Formula & Space group & Theory & Remark & Result \\
\hline
rhombohedral Li2BeCl4 & R-3 & r2SCAN0 & - & unit cell volume (hexagonal axes, Z = 18) 2839 Å³ \\
tetragonal Nb2Se & P4/nmm & r2SCAN+D3(BJ) & - & cell volume V (6 atoms) 112.8 Å³; volume per atom 18.80 Å³ \\
cubic Au7Al & Fm-3m & PBEsol+D3(BJ)-ATM & - & volume of the conventional unit cell 524.6 Å³; number of atoms in the cell 32 \\
B27 FeB & - & CHGNet 0.3.0 (machine-learned potential) & - & unit cell volume (8 atoms) 63.95 Å³ \\
K3TaNb2O9 & P4/mmm & PET-OMat-S (machine-learned potential) & - & cell volume (Z = 1) 198.7 Å³ \\
Ruddlesden-Popper Ba2SnO4 & - & PBEsol & - & unit-cell volume (Z = 2) 227.0 Å³ \\
tetragonal LaAg2BiO2S2 & P4mm & r²SCAN & - & volume of the conventional unit cell (Z = 1) 147.0 Å³ \\
orthorhombic BaVMnP2 & F222 & r²SCAN & not the ground state; doubtful: the cell isn't fully relaxed & unit cell volume 1243 Å³; number of atoms in the cell 60 \\
tetragonal Sc4AsPSb2 & P4/mmm & r²SCAN & - & cell volume V (8 atoms) 181.1 Å³; volume per atom 22.64 Å³ \\
monoclinic Tl3AsSeS2 & Cm & PET-OMAD-S (machine-learned potential) & - & cell volume V 370.5 Å³; number of formula units Z 2; volume per atom 26.46 Å³ \\
cubic Xe & Fm-3m & vdW-DF3-opt2 & - & volume of the unit cell (4 atoms) 228.8 Å³ \\
HfWB2 & Amm2 & r²SCAN & - & cell volume V 90.98 Å³; number of atoms in the cell 8 \\
orthorhombic K2TlAs & Amm2 & CAM-B3LYP & - & unit-cell volume 290.3 Å³; number of formula units Z 2 \\
tetragonal ThSiSe & I4/mmm & r²SCAN & - & conventional cell volume (Z = 4) 284.3 Å³ \\
ScTi2N2 & C2/m & r²SCAN & - & unit-cell volume 242.4 Å³; number of formula units Z 4 \\
orthorhombic BaMgAuSi2 & F222 & r²SCAN & - & conventional cell volume (Z = 4) 438.9 Å³ \\
B1 LiCl & - & PBE & - & cell volume 136.6 Å³; number of formula units Z 4 \\
monoclinic ZrTaC & C2/m & r²SCAN & - & unit cell volume 184.4 Å³; number of atoms in the cell 12 \\
monoclinic PbSn5S6 & C2/m & PBEsol & - & conventional cell volume 575.3 Å³; number of formula units Z 2 \\
rhombohedral HgCdSeTe & R3m & PBEsol & - & cell volume V (hexagonal axes) 377.2 Å³; number of formula units Z 3; volume per atom 31.43 Å³ \\
cubic Cd6HfO8 & Fm-3m & r2SCAN+rVV10 & - & cell volume 817.4 Å³; number of atoms in the cell 60 \\
CsKPdI3Cl & Pm & HSE06 & - & unit cell volume (Z = 1) 308.4 Å³; volume per atom 44.05 Å³ \\
hexagonal Cs2TiGe3O9 & P63/m & r2SCAN+rVV10 & - & volume of the unit cell (Z = 2) 462.6 Å³ \\
tetragonal Ta2Si & I4/mcm & LDA & - & volume of the conventional unit cell (12 atoms) 185.8 Å³ \\
hexagonal HfZrCGe & P-6m2 & optB88-vdW & - & cell volume V 130.9 Å³; number of formula units Z 2 \\
tetragonal BaY2O2 & I4/mmm & r²SCAN & - & volume of the unit cell (Z = 2) 291.5 Å³ \\
rhombohedral KInO2 & R-3m & PBEsol+D4 & - & cell volume (hexagonal axes, Z = 3) 170.3 Å³; volume per atom 14.19 Å³ \\
orthorhombic Au3Sn2Ge & Cmc21 & r²SCAN & - & conventional cell volume (24 atoms) 536.6 Å³ \\
trigonal ZrTaN2 & P-3m1 & PET-OMAD-S (machine-learned potential) & - & unit cell volume (4 atoms) 45.43 Å³ \\
orthorhombic TlInAsCl & Fmmm & PET-OMat-S (machine-learned potential) & - & cell volume 947.3 Å³; number of formula units Z 8 \\
tetragonal MgAu5As & P4/mmm & r²SCAN & - & unit-cell volume 130.0 Å³; number of formula units Z 1; volume per atom 18.58 Å³ \\
orthorhombic Cr2SiO4 & Fddd & r2SCAN+U+rVV10 & - & conventional cell volume 605.9 Å³; number of atoms in the cell 56 \\